{"compound": "kesterite Ag2ZnSiS4", "method": "r²SCAN", "volume of the unit cell (Z = 2) [Å³]": 332.4}